| compound | symmetry | case | functional | remark | result |
|---|---|---|---|---|---|
| La3AgO6 | P2/m | - | r2SCAN+SOC | The undoped crystal's own electrons and holes change the coefficient by 10 μV/K or more up to 10¹⁸ per cm³ at 900 K, and the second set's often at heavier doping and lower temperature too. Those values hang on the gap, and on giving electrons and holes the same relaxation time. r2SCAN usually makes a gap too narrow. HSE06 gives these bands a gap of 2.47 eV | σ/τ at zero doping and T = 900 K 0.0017 ×10¹⁸ per Ω m s |
| BN (boron nitride) | F$\bar{4}$3m | pair made of a carbon substitutional on nitrogen and a beryllium substitutional on boron (C$_\text{N}$–Be$_\text{B}$) | hybrid DFT (HSE06) | - | total magnetic moment in charge state 0 0 μB; total magnetic moment in charge state -1 1 μB; total magnetic moment in charge state -2 0 μB |